Calculated properties

formula; symmetry; functional; result
HfZrO₄; I4̄m2, tetragonal; PBEsol+U; "volume of the unit cell (12 atoms) 168.8 Å³; volume per atom 14.07 Å³"
CdHg3S3Se; R3m; GGA-PBEsol; "volume of the unit cell (hexagonal axes) 501.4 Å³; number of formula units Z 3"
Co₂Cu₃In₅; P3m1, trigonal; GGA-PBEsol; "volume of the unit cell 171.4 Å³; number of atoms in the cell 10"
HgCdO₂; Cm, monoclinic; r²SCAN; "volume of the unit cell 628.8 Å³; number of atoms in the cell 40; volume per atom 15.72 Å³"
AuInAg₂; P4mm, tetragonal; r²SCAN; "volume of the unit cell 75.33 Å³; number of formula units Z 1; volume per atom 18.83 Å³"
CrB-type ScSi; Cmcm; PBE+D3; volume of the unit cell (Z = 4) 139.7 Å³
LiRhH₂; R3̄m, rhombohedral; r²SCAN; "volume of the unit cell (hexagonal axes) 97.08 Å³; number of formula units Z 3; volume per atom 8.090 Å³"
MgZnS₂; Cm, monoclinic; MACE-MPA-0 (machine-learned potential); "volume of the unit cell 346.5 Å³; number of atoms in the cell 16; volume per atom 21.65 Å³"
BaPdO3; P63mc; SevenNet-l3i5 (machine-learned potential); volume of the unit cell (Z = 2) 156.9 Å³
Zn₃STeSe; Cc, monoclinic; GGA-PBEsol; "volume of the unit cell 550.0 Å³; number of atoms in the cell 24; volume per atom 22.92 Å³"
Zr4Ag3Pd5Sn4; P-43m; mBEEF; volume of the unit cell (16 atoms) 291.2 Å³
Ba₂Zn₂OSe₂F₂; I4/mmm, tetragonal; HSE; "volume of the unit cell 348.7 Å³; number of formula units Z 2"
Sc₅RuGa₄; P4/mmm, tetragonal; r²SCAN; volume of the unit cell (Z = 1) 181.7 Å³
Zr₅Pb₃; P6₃/mcm, hexagonal; DFT-LDA; "volume of the unit cell 358.1 Å³; number of atoms in the cell 16"
NaRh2O4H; P-3m1; r²SCAN; volume of the unit cell (Z = 1) 79.52 Å³
Ag4MnNi3O8; R-3m; PBE+U; "volume of the unit cell (hexagonal axes) 538.1 Å³; number of atoms in the cell 48; volume per atom 11.21 Å³"